| compound | symmetry | system | theory | remark | result |
|---|---|---|---|---|---|
| Y2C3N6 | C2/m, #12 | - | MN12-SX | - | theoretical band gap 3.33 eV |
| Sr2RhZn3 | Pmm2, #25 | - | DFT-r2SCAN | - | E_f -0.31 eV per atom |
| NaVO2F2 | P21, #4 | silicon dopant on a vanadium site | r2SCAN with HSE06 band edges | - | E_ZPL (hole capture, initial charge -1) 2.73 eV |
| film of Ru(0001) (P63/mmc) on CdTe(110) (F-43m) | - | - | r2SCAN+rVV10 with HSE06 band edges | this method failed a lab check: a barrier's change between two metals on one substrate | Schottky barrier to the conduction band -0.145 eV; Schottky barrier to the valence band 1.44 eV |
| CePa2O7 | Immm | - | DFT-HSE06 | - | theoretical band gap 2.34 eV |
| WPt5 | P-62m, #189 | pressurized to 1.5 GPa | DFT (LDA) | - | density of electronic states g(E) within roughly 0.2 eV on either side of the Fermi level 1.050 states/eV per atom |
| BaSrTiSe4 | P21/m, #11 | n-type conduction | HSE06 with spin–orbit coupling | - | Seebeck coefficient at 600 K and a carrier concentration of 1e+18 cm⁻³ -628 μV/K; Seebeck coefficient at 600 K and a carrier concentration of 1e+19 cm⁻³ -431 μV/K; Seebeck coefficient at 600 K and a carrier concentration of 1e+20 cm⁻³ -240 μV/K; Seebeck coefficient at 600 K and a carrier concentration of 1e+21 cm⁻³ -81 μV/K |
| TaGa2 | Cmcm, #63 | - | DFT-r2SCAN | - | electric field gradient (EFG) Vzz at tantalum nuclei -12.7 ×10²¹ V/m²; tantalum electric field gradient (EFG) asymmetry parameter 0.81; Ta quadrupolar coupling magnitude 975 MHz; highest Ta NQR frequency 194 MHz |
| Zn3V4(PO4)6 | P-1, #2 | - | r2SCAN+U | - | average Zn Bader charge 1.45 e; average V Bader charge 2.05 e; average P Bader charge 3.89 e; average O Bader charge -1.50 e |
| Sn2Ge4SeTe5 | P3m1, #156 | antimony dopant on a tin site (3-fold site), on 1 of 6 sublattice sites | DFT-r2SCAN | doubtful: it includes the strain energy of another functional's geometry | substitution energy 1.20 eV |
| Cd2Hg3S3Se2 (010) | Imm2, #44 | 8.5-Å-thick slab | SOGGA | - | surface electron affinity χ 4.60 eV |
| Mg5Ag2Ga | Pbam | - | DFT-r2SCAN | - | stiffness matrix element C44 40.5 GPa; stiffness matrix element C55 21.8 GPa; stiffness matrix element C66 9.8 GPa |
| PdAg6Au | P-6m2 | - | DFT-r2SCAN | - | palladium electric field gradient (EFG) asymmetry parameter 0.00 |
| OsC3O3ClF | P31, #144 | - | PBE0 | - | cell volume per atom 22.9 Å3/atom |
| hexagonal Mg3BN3 | - | - | r2SCAN0 | - | magnetic moment per atom 0.00 μ_B/atom |
| KBe2(BO3)F2 | R32 | - | DFT-r2SCAN | - | NN B–O separation 1.37 Å; NN Be–F separation 1.52 Å; NN K–F separation 2.74 Å |
| ScInTe3 | Cmc21, #36 | - | r2SCAN+rVV10 | - | E_exf 16.3 meV/Å^2; energy cost per atom of exfoliating a layer 49 meV atom⁻¹; IE (monolayer) 5.45 eV |
| NbNi7Pt4 | P-1, #2 | - | DFT-r2SCAN | - | Nb 4d orbital occupancy per atom 4.3; normalized first moment of the occupied Nb 4d projected density of states about EF -3.66 eV; Ni 3d orbital occupancy per atom 8.8; normalized first moment of the occupied Ni 3d projected density of states about EF -2.04 eV; Pt 5d orbital occupancy per atom 9.0; normalized first moment of the occupied Pt 5d projected density of states about EF -3.89 eV |
| Ag6AuF12 | P-1, #2 | - | DFT-r2SCAN | - | fully spin-polarised energy range at the top of the valence band 0.10 eV; energy of the other spin channel's band edge above the conduction band minimum 0.50 eV |
| Co(111) (Fm-3m) on TiN(100) (Fm-3m) | - | - | r2SCAN+rVV10 | - | separation work 2.48 J m-2; shortest interatomic distance across the interface 2.04 Å; contact potential difference Φ(Co) − Φ(TiN) 2.30 eV |
| K2BaRhO4 | I-4m2, #119 | - | DFT-r2SCAN | - | average QTAIM atomic volume of K 18.0 Å³; average QTAIM atomic volume of Ba 24.1 Å³; average QTAIM atomic volume of Rh 17.8 Å³; average QTAIM atomic volume of O 15.3 Å³ |
| FeTa3S6 | P6322, #182 | neutral vacant iron site, at the Fe-rich extreme | DFT-r2SCAN | - | unrelaxed defect formation energy 0.73 eV; ΔM_tot 3.1 μB |
| hexagonal La2O3 | P-3m1, #164 | nitrogen–yttrium defect pair (N(O)–Y(La)) | DFT-r2SCAN | the host may rearrange around N_O–Y_La(+3); the host may rearrange around N_O(+3); N_O(+3) may not be converged | binding energy of the complex (N(O)^3+ + Y(La)^0 -> (N(O)–Y(La))^3+, energy cost of separating the pair) 0.49 eV |
| InB5AsSb5 | P3m1, #156 | - | DFT-HSE06 | doubtful | theoretical band gap 0.23 eV |